r²SCAN+SOC predicts that V2P2O7 (space group C2/m) has an orbital moments (spins along b, V) of -0.029 μB.